DFT results

hybrid DFT (HSE06) run on SrLaAgSe2S [Cmcm], Se vacancy (remark: further charges may be stable) finished: ε(2+/1+) − E_v = 1.15 eV, E_c − ε(2+/1+) = 1.17 eV, ε(1+/0) − E_v = 1.49 eV, E_c − ε(1+/0) = 0.82 eV
r2SCAN with HSE06 band edges run on MgCdSi2P4 [I-4], O on P's site finished: ε(1+/0) − E_v = 1.25 eV, E_c − ε(1+/0) = 0.86 eV, ε(0/1-) − E_v = 1.52 eV, E_c − ε(0/1-) = 0.59 eV
hybrid DFT (HSE06) run on LiNbO3-type MgTiO3 [#161], O monovacancy (remark: further charges may be stable) finished: ε(2+/1+) − E_v = 3.75 eV, E_c − ε(2+/1+) = 1.36 eV, ε(1+/0) − E_v = 4.27 eV, E_c − ε(1+/0) = 0.84 eV
DD-RSH-CAM run on NaLaMgTeO6 [P21/m], O vacancy, site 2e at 0.81 0.25 0.99 (remark: further charges may be stable; By its imaginary polar vibration the perfect crystal would distort at 0 K, and these numbers are for the undistorted form) finished: ε(2+/0) − E_v = 4.03 eV, E_c − ε(2+/0) = 2.46 eV